{"formula": "KYIn2Cl6", "sg": "R3, No. 146", "case": "cadmium atom occupying an indium lattice site (site 2 of 2), substituted fraction x = 1/6", "xc": "HSE06", "computed maximum bandgap in the neighbourhood of the Fermi energy [eV]": 1.552, "computed occupied-unoccupied gap [eV]": 1.149, "net spin magnetic moment per cell [μB]": 1, "largest local magnetic moment (spin contribution) [μB]": 0.519}